{"compound": "C₁₆H₁₅FN₂O₄", "space_group": "#2", "method": "r²SCAN+rVV10", "volume [A^3/atom]": 9.7}